DFT results

Co$_{2}$Ga$_{3}$La (space group No. 63) by DFT (r2SCAN) => mean Bader charge (La) 1.38 e, mean Bader charge (Co) -0.33 e, mean Bader charge (Ga) -0.24 e
Ge$_{3}$Mg$_{4}$Se$_{5}$Te$_{2}$ (space group No. 160) by DFT (r2SCAN) => hole mass (harmonic mean over directions) 0.636 m_e
I$_{8}$RbTl$_{2}$Zr (space group No. 2) by r2SCAN+rVV10 => states at the Fermi level 0.041 per eV per atom
B8O (space group Pm) by hybrid DFT (HSE06) => calculated band gap with spin-orbit coupling 2.88 eV